1. Zn₀.₅₆₂₅Cd₀.₄₃₇₅S/MgS heterostructure, coherently strained to (001)-oriented GaAs: HSE06 with spin–orbit coupling conduction band discontinuity ΔEc (positive if higher in MgS) 0.945 eV, valence band discontinuity ΔEv (positive if higher in Zn₀.₅₆₂₅Cd₀.₄₃₇₅S) 0.993 eV, computed band gap Eg of Zn₀.₅₆₂₅Cd₀.₄₃₇₅S 2.596 eV, computed band gap Eg of MgS 4.534 eV
2. LaScO₃/PbZr₀.₅Ti₀.₅O₃ heterostructure, coherently strained to (001)-oriented KTaO₃: a dielectric-dependent hybrid with spin–orbit coupling (remark: this method failed a lab check: barrier for electrons) conduction band discontinuity ΔEc (positive if higher in PbZr₀.₅Ti₀.₅O₃) -2.143 eV
3. BiGa₀.₂₅Sc₀.₇₅O₃/Sr₀.₅Pb₀.₅TiO₃ heterostructure, coherently strained to (001)-oriented BiGa₀.₂₅Sc₀.₇₅O₃: a dielectric-dependent hybrid with spin–orbit coupling (remark: this method failed a lab check: barrier for electrons) conduction band discontinuity ΔEc (positive if higher in Sr₀.₅Pb₀.₅TiO₃) -0.710 eV
4. Hg₀.₅₆₂₅Mg₀.₄₃₇₅S₀.₅Te₀.₅/CdSe₀.₈₇₅Te₀.₁₂₅ heterostructure, coherently strained to (001)-oriented ZnTe: HSE06 with spin–orbit coupling conduction band discontinuity ΔEc (positive if higher in CdSe₀.₈₇₅Te₀.₁₂₅) -0.029 eV, valence band discontinuity ΔEv (positive if higher in Hg₀.₅₆₂₅Mg₀.₄₃₇₅S₀.₅Te₀.₅) 0.158 eV, computed band gap Eg of Hg₀.₅₆₂₅Mg₀.₄₃₇₅S₀.₅Te₀.₅ 1.093 eV, computed band gap Eg of CdSe₀.₈₇₅Te₀.₁₂₅ 1.222 eV
5. InAs/In0.8125Al0.1875As on In0.8125Al0.1875As(001): HSE06 with spin–orbit coupling conduction band discontinuity ΔEc (positive if higher in In₀.₈₁₂₅Al₀.₁₈₇₅As) 0.251 eV, valence band discontinuity ΔEv (positive if higher in InAs) 0.153 eV, computed band gap Eg of InAs 0.313 eV, computed band gap Eg of In₀.₈₁₂₅Al₀.₁₈₇₅As 0.717 eV
6. BaTiO3/LaGaO3 on LaGaO3(001): a dielectric-dependent hybrid with spin–orbit coupling (remark: this method failed a lab check: barrier for electrons) conduction band discontinuity ΔEc (positive if higher in LaGaO₃) 2.255 eV
7. GaAs₀.₄₃₇₅Sb₀.₅₆₂₅/AlAs heterostructure, coherently strained to (110)-oriented In₀.₁₂₅Al₀.₈₇₅As: HSE06 with spin–orbit coupling conduction band discontinuity ΔEc (positive if higher in AlAs) 0.0408 eV, valence band discontinuity ΔEv (positive if higher in GaAs₀.₄₃₇₅Sb₀.₅₆₂₅) 1.25 eV, computed band gap Eg of GaAs₀.₄₃₇₅Sb₀.₅₆₂₅ 0.667 eV, computed band gap Eg of AlAs 1.96 eV
8. BaTiO₃/KTaO₃ heterostructure, coherently strained to (001)-oriented BaTiO₃: a dielectric-dependent hybrid with spin–orbit coupling (remark: this method failed a lab check: barrier for electrons) conduction band discontinuity ΔEc (positive if higher in KTaO₃) 0.168 eV
9. Al₀.₁₂₅Ga₀.₈₇₅As₀.₅₆₂₅Sb₀.₄₃₇₅/In₀.₅₆₂₅Al₀.₁₈₇₅Ga₀.₂₅As heterostructure, coherently strained to (001)-oriented InP: HSE06 with spin–orbit coupling conduction band discontinuity ΔEc (positive if higher in In₀.₅₆₂₅Al₀.₁₈₇₅Ga₀.₂₅As) -0.358 eV, valence band discontinuity ΔEv (positive if higher in Al₀.₁₂₅Ga₀.₈₇₅As₀.₅₆₂₅Sb₀.₄₃₇₅) 0.396 eV, computed band gap Eg of Al₀.₁₂₅Ga₀.₈₇₅As₀.₅₆₂₅Sb₀.₄₃₇₅ 0.843 eV, computed band gap Eg of In₀.₅₆₂₅Al₀.₁₈₇₅Ga₀.₂₅As 0.882 eV
10. Al₀.₆₈₇₅Ga₀.₃₁₂₅As₀.₁₈₇₅P₀.₈₁₂₅/GaP heterostructure, coherently strained to (001)-oriented In₀.₀₆₂₅Ga₀.₉₃₇₅P: HSE06 with spin–orbit coupling conduction band discontinuity ΔEc (positive if higher in GaP) 0.334 eV, valence band discontinuity ΔEv (positive if higher in Al₀.₆₈₇₅Ga₀.₃₁₂₅As₀.₁₈₇₅P₀.₈₁₂₅) -0.267 eV, computed band gap Eg of Al₀.₆₈₇₅Ga₀.₃₁₂₅As₀.₁₈₇₅P₀.₈₁₂₅ 2.082 eV, computed band gap Eg of GaP 2.149 eV
11. Zn₀.₆₂₅Cd₀.₃₇₅S₀.₉₃₇₅Te₀.₀₆₂₅/MgS heterostructure, coherently strained to (001)-oriented MgS: HSE06 with spin–orbit coupling conduction band discontinuity ΔEc (positive if higher in MgS) 0.943 eV, valence band discontinuity ΔEv (positive if higher in Zn₀.₆₂₅Cd₀.₃₇₅S₀.₉₃₇₅Te₀.₀₆₂₅) 1.311 eV, computed band gap Eg of Zn₀.₆₂₅Cd₀.₃₇₅S₀.₉₃₇₅Te₀.₀₆₂₅ 2.285 eV, computed band gap Eg of MgS 4.539 eV
12. GaAs/In₀.₁₂₅Ga₀.₈₇₅As₀.₅P₀.₅ heterostructure, coherently strained to (001)-oriented GaAs: HSE06 with spin–orbit coupling conduction band discontinuity ΔEc (positive if higher in In₀.₁₂₅Ga₀.₈₇₅As₀.₅P₀.₅) 0.140 eV, valence band discontinuity ΔEv (positive if higher in GaAs) 0.164 eV, computed band gap Eg of GaAs 1.304 eV, computed band gap Eg of In₀.₁₂₅Ga₀.₈₇₅As₀.₅P₀.₅ 1.608 eV
13. AlAs₀.₅₆₂₅Sb₀.₄₃₇₅/GaAs₀.₂₅Sb₀.₇₅ heterostructure, coherently strained to (001)-oriented InP: HSE06 with spin–orbit coupling conduction band discontinuity ΔEc (positive if higher in GaAs₀.₂₅Sb₀.₇₅) -0.155 eV, valence band discontinuity ΔEv (positive if higher in AlAs₀.₅₆₂₅Sb₀.₄₃₇₅) -0.764 eV, computed band gap Eg of AlAs₀.₅₆₂₅Sb₀.₄₃₇₅ 1.553 eV, computed band gap Eg of GaAs₀.₂₅Sb₀.₇₅ 0.634 eV
14. InAs₀.₁₈₇₅P₀.₈₁₂₅/In₀.₃₇₅Al₀.₆₂₅As₀.₆₈₇₅Sb₀.₃₁₂₅ heterostructure, coherently strained to (001)-oriented InP: HSE06 with spin–orbit coupling conduction band discontinuity ΔEc (positive if higher in In₀.₃₇₅Al₀.₆₂₅As₀.₆₈₇₅Sb₀.₃₁₂₅) 0.593 eV, valence band discontinuity ΔEv (positive if higher in InAs₀.₁₈₇₅P₀.₈₁₂₅) -0.429 eV, computed band gap Eg of InAs₀.₁₈₇₅P₀.₈₁₂₅ 1.17 eV, computed band gap Eg of In₀.₃₇₅Al₀.₆₂₅As₀.₆₈₇₅Sb₀.₃₁₂₅ 1.33 eV
15. Hg₀.₅Cd₀.₅S/CdS heterostructure, coherently strained to (001)-oriented InP: HSE06 with spin–orbit coupling conduction band discontinuity ΔEc (positive if higher in CdS) 0.588 eV, valence band discontinuity ΔEv (positive if higher in Hg₀.₅Cd₀.₅S) 0.343 eV, computed band gap Eg of Hg₀.₅Cd₀.₅S 1.161 eV, computed band gap Eg of CdS 2.092 eV
16. β-In₀.₂₅Ga₁.₇₅O₃/β-Al₀.₂₅In₀.₅Ga₁.₂₅O₃ heterostructure, coherently strained to (010)-oriented β-Al₀.₂₅In₀.₅Ga₁.₂₅O₃: a dielectric-dependent hybrid with spin–orbit coupling conduction band discontinuity ΔEc (positive if higher in β-Al₀.₂₅In₀.₅Ga₁.₂₅O₃) -0.00547 eV, computed band gap Eg of β-In₀.₂₅Ga₁.₇₅O₃ 4.65 eV, computed band gap Eg of β-Al₀.₂₅In₀.₅Ga₁.₂₅O₃ 4.54 eV
17. GaAs₀.₇₅Sb₀.₂₅/AlAs₀.₇₅Sb₀.₂₅ heterostructure, coherently strained to (001)-oriented GaAs: HSE06 with spin–orbit coupling conduction band discontinuity ΔEc (positive if higher in AlAs₀.₇₅Sb₀.₂₅) -0.0193 eV, valence band discontinuity ΔEv (positive if higher in GaAs₀.₇₅Sb₀.₂₅) 0.483 eV, computed band gap Eg of GaAs₀.₇₅Sb₀.₂₅ 0.941 eV, computed band gap Eg of AlAs₀.₇₅Sb₀.₂₅ 1.41 eV
18. In₀.₁₈₇₅Al₀.₈₁₂₅N/AlN heterostructure, coherently strained to (10−10)-oriented AlN: HSE06 with spin–orbit coupling conduction band discontinuity ΔEc (positive if higher in AlN) 1.163 eV, computed band gap Eg of In₀.₁₈₇₅Al₀.₈₁₂₅N 3.780 eV, computed band gap Eg of AlN 5.635 eV
19. Hg₀.₅₆₂₅Mg₀.₄₃₇₅S₀.₆₂₅Se₀.₃₇₅/MgSe heterostructure, coherently strained to (001)-oriented InP: HSE06 with spin–orbit coupling conduction band discontinuity ΔEc (positive if higher in MgSe) 1.470 eV, valence band discontinuity ΔEv (positive if higher in Hg₀.₅₆₂₅Mg₀.₄₃₇₅S₀.₆₂₅Se₀.₃₇₅) 0.546 eV, computed band gap Eg of Hg₀.₅₆₂₅Mg₀.₄₃₇₅S₀.₆₂₅Se₀.₃₇₅ 1.508 eV, computed band gap Eg of MgSe 3.524 eV
20. Hg₀.₁₈₇₅Zn₀.₈₁₂₅S/ZnS₀.₃₇₅Te₀.₆₂₅ heterostructure, coherently strained to (001)-oriented GaAs: HSE06 with spin–orbit coupling conduction band discontinuity ΔEc (positive if higher in ZnS₀.₃₇₅Te₀.₆₂₅) 0.650 eV, valence band discontinuity ΔEv (positive if higher in Hg₀.₁₈₇₅Zn₀.₈₁₂₅S) -1.17 eV, computed band gap Eg of Hg₀.₁₈₇₅Zn₀.₈₁₂₅S 2.33 eV, computed band gap Eg of ZnS₀.₃₇₅Te₀.₆₂₅ 1.80 eV
21. PbHf₀.₇₅Ti₀.₂₅O₃/PbHfO₃ heterostructure, coherently strained to (001)-oriented La₀.₅Y₀.₅ScO₃: a dielectric-dependent hybrid with spin–orbit coupling (remark: this method failed a lab check: barrier for electrons) conduction band discontinuity ΔEc (positive if higher in PbHfO₃) -0.081 eV
22. Al0.1875Ga0.8125As/AlAs0.9375P0.0625 on GaAs(001): HSE06 with spin–orbit coupling conduction band discontinuity ΔEc (positive if higher in AlAs₀.₉₃₇₅P₀.₀₆₂₅) -0.057 eV, valence band discontinuity ΔEv (positive if higher in Al₀.₁₈₇₅Ga₀.₈₁₂₅As) 0.509 eV, computed band gap Eg of Al₀.₁₈₇₅Ga₀.₈₁₂₅As 1.534 eV, computed band gap Eg of AlAs₀.₉₃₇₅P₀.₀₆₂₅ 1.987 eV
23. Si₀.₅Ge₀.₅/Si₀.₃₁₂₅Ge₀.₆₈₇₅ heterostructure, coherently strained to (001)-oriented Si₀.₇₅Ge₀.₂₅: HSE06 with spin–orbit coupling conduction band discontinuity ΔEc (positive if higher in Si₀.₃₁₂₅Ge₀.₆₈₇₅) 0.067 eV, valence band discontinuity ΔEv (positive if higher in Si₀.₅Ge₀.₅) -0.198 eV, computed band gap Eg of Si₀.₅Ge₀.₅ 0.902 eV, computed band gap Eg of Si₀.₃₁₂₅Ge₀.₆₈₇₅ 0.771 eV
24. In₀.₉₃₇₅Ga₀.₀₆₂₅P/In₀.₅₆₂₅Ga₀.₄₃₇₅As heterostructure, coherently strained to (001)-oriented In₀.₉₃₇₅Ga₀.₀₆₂₅P: HSE06 with spin–orbit coupling conduction band discontinuity ΔEc (positive if higher in In₀.₅₆₂₅Ga₀.₄₃₇₅As) -0.323 eV, valence band discontinuity ΔEv (positive if higher in In₀.₉₃₇₅Ga₀.₀₆₂₅P) -0.477 eV, computed band gap Eg of In₀.₉₃₇₅Ga₀.₀₆₂₅P 1.412 eV, computed band gap Eg of In₀.₅₆₂₅Ga₀.₄₃₇₅As 0.612 eV